Task: estimate the r²SCANh result for Li2TiMoO6 [R3].
Answer: formation energy -2.57 eV atom⁻¹